Simulation summary

Within r2SCAN, from the optical spectrum, Mg4Ag3 (I4/mmm) is found to have an ω_p,intra of 7.73 eV. Ca5Sm2Rh (R-3m) was studied in r2SCAN, from the optical spectrum, where its ω_p,intra equals 3.04 eV. Within r2SCAN, from the optical spectrum, TaNi₆In (P6₃/mmc) is found to have an ω_p,intra of 2.07 eV. Sn₂SbO₆ (P4₂/mnm) was studied in r2SCAN, from the optical spectrum, where its ω_p,intra equals 2.66 eV. BaMgSnBi (I4/mmm) was studied in r2SCAN+rVV10, from the optical spectrum, where its ω_p,intra equals 3.92 eV. Within r2SCAN, from the optical spectrum, LaIrSn (P6̄2m) is found to have an ω_p,intra of 2.72 eV. Within r2SCAN, from the optical spectrum, Zr5BSb3 (P63/mcm) is found to have an ω_p,intra of 2.43 eV. Within r2SCAN, from the optical spectrum, Fe₂Pd₆Cu (Fmmm) is found to have an ω_p,intra of 5.72 eV. HoRuGa₃ (Pm3̄m) was studied in r2SCAN, from the optical spectrum, where its ω_p,intra equals 3.59 eV. Within r2SCAN+rVV10, from the optical spectrum, Sc₂ZrN₃ (Immm) is found to have an ω_p,intra of 5.66 eV. Sr₃YIr₈ (R3m) was studied in r2SCAN, from the optical spectrum, where its ω_p,intra equals 3.12 eV.